First-principles data

DFT (r2SCAN) run on gadolinium(III) iodate (Gd(IO3)3) [P21/c, monoclinic] finished: distance to the convex hull = 0.0 meV per atom, E_coh per atom = 3.61 eV per atom, density = 5.68 g/cm³, ΔEf with SOC = -1.025 eV per atom [expt.: density = 5.7 g/cm³ (single crystal); Gd(IO3)3 (phase not stated): formation enthalpy = -327 kcal/mol (298 K)]
r²SCAN+U+rVV10 run on Br5MoTl [P-1, triclinic] finished: distance to the convex hull = 90 meV per atom, density = 5.51 g/cm³, ΔEf with SOC = -0.700 eV per atom
r²SCAN+U+rVV10 run on Ag2FeI4 [I-42m, tetragonal] finished: distance to the convex hull = 30 meV per atom, density = 5.18 g/cm³, ΔEf with SOC = -0.292 eV per atom
r²SCAN+rVV10 run on Br5InMgZn [C2/c, monoclinic] finished: distance to the convex hull = 41 meV per atom, E_coh per atom = 2.86 eV per atom, density = 4.23 g/cm³